Simulation summary

r2SCAN run on Mn₃GeC (Pm3̄m) finished: conventional cell volume (5 atoms) = 63.90 Å³, volume per atom = 12.78 Å³